Calculated properties

compound, symmetry, functional, result
Zn₂SnS₄, I4̄2m, r2SCAN, C11 58.1 GPa; C12 29.4 GPa; C13 34.5 GPa; C33 68.7 GPa; C44 36.1 GPa; C66 34.4 GPa
NaBaP₃O₆N₃H₃, C2/m, r2SCAN, C44 21.6 GPa; C55 32.2 GPa; C66 17.5 GPa; C15 11.2 GPa; C25 -2.9 GPa; C35 5.5 GPa
Y4Sn2N, I4/mmm, r2SCAN, C11 152 GPa; C12 29.9 GPa; C13 54.5 GPa; C33 125 GPa; C44 30.7 GPa; C66 59.2 GPa
Ti₂Ni₂Sb, P4/mbm, r2SCAN, C11 255 GPa; C12 111 GPa; C13 126 GPa; C33 168 GPa; C44 72.7 GPa; C66 62.6 GPa
Rb₂Ca₂Si₃O₉, Pc, r2SCAN, C11 123 GPa; C12 44.1 GPa; C13 37.6 GPa; C22 92.8 GPa; C23 50.1 GPa; C33 106 GPa
Ta₂Nb₂In, C2/m, r2SCAN, C46 13.6 GPa
ErNiGa₂, Cmcm, r2SCAN, C11 194 GPa; C12 77.8 GPa; C13 105 GPa; C22 157 GPa; C23 48.2 GPa; C33 176 GPa
Ba₂Mg₁₂Pt₇, P6̄, r2SCAN, C11 105 GPa; C12 54.3 GPa; C13 54.5 GPa; C33 98.2 GPa; C44 30.4 GPa